Calculated properties

* rhombohedral Ge₂Pb₃S₃Se₂ (space group R3m): DFT (r2SCAN) volume of the conventional unit cell (hexagonal axes) 763.2 Å³, number of atoms in the cell 30
* rhombohedral AlGeSe (space group R3̄m): rev-vdW-DF2 volume of the conventional unit cell (hexagonal axes, Z = 6) 442.8 Å³
* monoclinic SbSe₃Yb (space group P2₁/c): r2SCAN+D4 volume of the conventional unit cell (Z = 4) 489.6 Å³
* trigonal S₃Sn₂Te (space group P3m1): rev-vdW-DF2 volume of the conventional unit cell 151.1 Å³, number of formula units Z 1
* monoclinic BaPdSSe (space group P2₁/m): DFT (r2SCAN) volume of the conventional unit cell 217.7 Å³, number of atoms in the cell 8
* orthorhombic barium hafnium sulfide (space group Pnma): DFT (r2SCAN) volume of the conventional unit cell (20 atoms) 493.0 Å³
* CClF3 (space group Cmc21): SevenNet-l3i5+D3(BJ) (machine-learned potential) volume of the conventional unit cell 335.3 Å³, number of atoms in the cell 20
* Y2IrNi (space group P21/m): DFT (r2SCAN) volume of the conventional unit cell (Z = 2) 166.6 Å³, volume per atom 20.83 Å³
* rhombohedral BrClCs₂F₁₂ (space group R3̄): hybrid DFT (HSE06) volume of the conventional unit cell (hexagonal axes) 899.0 Å³, number of atoms in the cell 48
* Li2AuAlSb2 (space group I-42d): hybrid DFT (HSE06) volume of the conventional unit cell (Z = 4) 522.7 Å³, volume per atom 21.78 Å³
* trigonal BrCa₆H₂N₃ (space group P3̄m1): DFT (r2SCAN) volume of the conventional unit cell (Z = 1) 208.9 Å³, volume per atom 17.41 Å³
* tetragonal HfO₄Zr (space group P4̄m2): WC volume of the conventional unit cell 66.05 Å³, number of formula units Z 1